According to r2SCAN meta-GGA, amorphous Fe68B27Al5 (remark: a learned potential made the glass; this method failed its lab check) has a κ_ph at 300 K of 0.86 W/m-K.

At the r2SCAN meta-GGA level, a-Co0.77Ti0.1B0.13 (remark: a learned potential made the glass; this method failed its lab check) shows a κ_ph at 300 K of 0.93 W/m-K.

According to r2SCAN meta-GGA, amorphous Fe59Co21Zr13Ga7 (remark: a learned potential made the glass; this method failed its lab check) has a κ_ph at 300 K of 0.81 W/m-K.

According to r2SCAN meta-GGA, a-Fe0.54Co0.23P0.23 (remark: a learned potential made the glass; this method failed its lab check) has a κ_ph at 300 K of 0.84 W/m-K.